| crystal | symmetry | theory | remark | net moment [μB per atom] |
|---|---|---|---|---|
| W3Se2S4 | Cmcm | r2SCAN+rVV10 | - | 0.00 |
| SrPd3Cu2 | P6/mmm | PBEsol | - | 0.00 |
| RbIO4 | I41/amd | r2SCAN | - | 0.00 |
| Li2SiSeS4 | Pnma | r2SCAN | - | 0.00 |
| LaTiTaO6 | C2/c | PBE | - | 0.00 |
| BSeF | Amm2 | r2SCAN+rVV10 | - | 0.00 |
| SmZn2Ge2 | I4/mmm | r2SCAN | 4f moments left out | 0.00 |
| Cs3Mo5S10Cl3 | P21 | r2SCAN+rVV10 | - | 0.00 |
| K3SnTe3 | C2/m | r2SCAN+rVV10 | - | 0.00 |
| PrMg2Au4 | I4/mmm | r2SCAN+rVV10 | 4f moments left out | 0.00 |
| ordered Cs0.25Li0.75Cl | I-4m2 | r2SCAN | - | 0.00 |
| Y4Mn5Ga3 | C2/m | r2SCAN+rVV10 | the magnetic order is undecided | 0.00 |